## rhombohedral CaSe2Sn (R-3m)
DFT-PBEsol results
unit-cell volume (hexagonal axes, 12 atoms): 316.3 Å³

## orthorhombic B2CoCr2 (Pnma)
DFT-PBE results
conventional cell volume (Z = 4): 183.4 Å³